According to r2SCAN+U, a (110) slab of O<sub>4</sub>TaTi (space group I4<sub>1</sub>md) (terminated by 2 O, with TiTa beneath) has a magnetic moment within the atomic spheres of the uppermost Ti atoms of 0.66 μ_B. At the r2SCAN+U level, a (10-11) slab of Fe<sub>2</sub>O<sub>9</sub>Se<sub>3</sub> (space group P6<sub>3</sub>/m) (O-terminated, with Se beneath) shows a magnetic moment within the atomic spheres of the uppermost Fe atoms of 3.79 μ_B. At the r²SCAN level, a (101) slab of layered perovskite IrO<sub>4</sub>Sr<sub>2</sub> (O-terminated, with SrO and Ir beneath) shows a magnetic moment within the atomic spheres of the uppermost Ir atoms of 0.56 μ_B. According to r²SCAN, a (001) slab of CrIrO<sub>8</sub>Sc<sub>2</sub> (space group Cmmm) (terminated by half a plane of CrO<sub>2</sub>, with ScO<sub>2</sub> beneath) has a magnetic moment within the atomic spheres of the uppermost Cr atoms of 0.79 μ_B. According to r²SCAN, a (110) slab of Co<sub>5</sub>Ga (space group C2/m) (terminated by half a plane of Ga, with Co beneath) has a magnetic moment within the atomic spheres of the uppermost Co atoms of 2.04 μ_B. At the r²SCAN level, the (112) surface of TiMnPd6 (space group P4/mmm) (ending in TiMnPd6 over TiMnPd6) shows a magnetic moment within the atomic spheres of the uppermost Mn atoms of 4.32 μ_B. According to r²SCAN, a (11-26) slab of CrMn<sub>3</sub>S<sub>6</sub> (space group R-3) (terminated by 2 S, with S beneath) has a magnetic moment within the atomic spheres of the uppermost Mn atoms of 3.61 μ_B and a magnetic moment within the atomic spheres of the uppermost Cr atoms of 3.06 μ_B. At the r²SCAN level, the (103) surface plane of GdRu₂Ge₂ (space group I4/mmm) (top layer Ru, then Ge) shows a magnetic moment within the atomic spheres of the uppermost Gd atoms of 7.07 μ_B. According to r²SCAN, a (010) slab of Gd<sub>2</sub>O<sub>14</sub>S<sub>2</sub>Te<sub>2</sub>Zn (space group P-1) (O-terminated, with O and OTe beneath) has a magnetic moment within the atomic spheres of the uppermost Gd atoms of 6.85 μ_B.